Crystal	Space group	Method	Result
tetragonal ordered K₀.₅Na₀.₅NbO₃	P4/mmm	PET-OMAD-S (machine-learned potential)	unit cell volume 124.9 Å³; number of atoms in the cell 10
TaV2C2	Immm	r2SCAN-L	unit cell volume 114.4 Å³; number of atoms in the cell 10
orthorhombic Al₃B₂P₅	Imm2	DFT-HSE06	unit cell volume 331.3 Å³; number of atoms in the cell 20
monoclinic Sr₂Na₃SbO₆	C2/m	DFT-r2SCAN	unit cell volume 347.8 Å³; number of formula units Z 2